Calculated properties

Within r2SCAN+rVV10, Ru3As2 (space group P-1) is found to have a conventional cell volume of 1168 Å³ and a number of formula units Z of 15. Within DFT-r2SCAN, Zr5NbPt2 (space group P-4m2) is found to have a conventional cell volume of 156.8 Å³ and a number of atoms in the cell of 8.